First-principles data

formula & symmetry & system & method & result \\
\hline
hexagonal BN & P$\bar{6}$m2 & sheet, 4 monolayers & DFT-LDA & cleaving energy 0.2 J m⁻² \\
tetragonal Na$_2$NbVN$_4$ & P4mm & - & r²SCAN & calculated energy gap 0.1 eV \\